According to r2SCAN, the (100) surface of In24GeBi22Te in P-4m2 has a meta-GGA (r2SCAN) adsorption energy for *H of 0.54 eV, a meta-GGA (r2SCAN) adsorption energy for *Cl of -0.80 eV and a r²SCAN adsorption energy difference ΔE_H* − ΔE_Cl* of 1.34 eV.